Formula, Space group, experimental value, Theory, Mean static permittivity, Mean polar phonon [meV], Mean phonon [meV]
ordered AlSb₀.₁₂₅As₀.₈₇₅, #216, -, r2SCAN, 10.5, 48, 29
w-AlN, -, static permittivity 8.8 (at 10 GHz), r2SCAN, 8.1, 114, 66
CdCuAgSiSe₄, #82, -, r2SCAN, 11.1, 23, 19